DFT results

Sr2AgCrO4 (P4/mmm)
functional: revPBE
remark: not the ground state
magnetic moment: 3.89 μB/formula unit